{"formula": "Au1 Ba1 La1 Se2 Te1", "sg": "Cmcm", "case": "point defect Y(Ba)", "xc": "HSE06 hybrid DFT", "transition level above valence band (+1/-1) [eV]": 1.38, "transition level below conduction band (+1/-1) [eV]": 0.38}
{"formula": "Ba2 Ge1 S10 Sb4", "sg": "P4₂/mbc", "case": "point defect Sb(Ge)", "xc": "HSE06 hybrid DFT", "transition level above valence band (+1/-1) [eV]": 1.32, "transition level below conduction band (+1/-1) [eV]": 0.54}
{"formula": "wurtzite AlN", "case": "Si(Al)–S(N) center", "xc": "PBE0", "transition level above valence band (+2/+1) [eV]": 4.57, "transition level above valence band (+1/0) [eV]": 4.69}
{"formula": "monoclinic HfO₂", "sg": "P2₁/c", "case": "point defect Hᵢ", "xc": "HSE06 hybrid DFT", "transition level above valence band (+1/-1) [eV]": 4.05, "transition level below conduction band (+1/-1) [eV]": 1.63}